Simulation summary

Crystal & Method & Remark & Result \\
\hline
amorphous indium gallium zinc tungsten oxide (Ga/(In+Ga+Zn+W) = 0.17, Zn/(In+Ga+Zn+W) = 0.13, W/(In+Ga+Zn+W) = 0.1) & r2SCAN with HSE06's shift & a learned potential made the glass & computed Eg (Tauc) 2.908 eV; optical constant n at 633 nm 2.073 \\
amorphous As27Si6Te49S18 & r2SCAN with HSE06's shift & a learned potential made the glass; this method failed a lab check: Tauc gap, between like materials & computed Eg (Tauc) 0.850 eV \\
amorphous hafnium lanthanum yttrium oxide (La/(Hf+La+Y) = 0.35, Y/(Hf+La+Y) = 0.07) & r2SCAN with HSE06's shift & a learned potential made the glass & computed Eg (Tauc) 5.475 eV; optical constant n at 633 nm 2.054 \\
amorphous Ge48As20Te32 & r2SCAN with HSE06's shift & a learned potential made the glass; this method failed a lab check: Tauc gap, between like materials & computed Eg (Tauc) 0.358 eV \\
amorphous titanium niobium oxide (Ti₀.₈₁Nb₀.₁₉O₂.₀₉₅) & r2SCAN with HSE06's shift & a learned potential made the glass & computed Eg (Tauc) 4.030 eV; optical constant n at 633 nm 2.406 \\
amorphous aluminum zirconium silicon oxide (Zr/(Al+Zr+Si) = 0.17, Si/(Al+Zr+Si) = 0.11) & r2SCAN with HSE06's shift & a learned potential made the glass & computed Eg (Tauc) 5.622 eV; optical constant n at 633 nm 1.749 \\
amorphous boron silicon aluminum oxide (Si/(B+Si+Al) = 0.27, Al/(B+Si+Al) = 0.15) & r2SCAN with HSE06's shift & a learned potential made the glass & computed Eg (Tauc) 7.456 eV; optical constant n at 633 nm 1.494 \\
amorphous Sb28Si27Se35Te10 & r2SCAN with HSE06's shift & a learned potential made the glass; this method failed a lab check: Tauc gap, between like materials & computed Eg (Tauc) 0.801 eV \\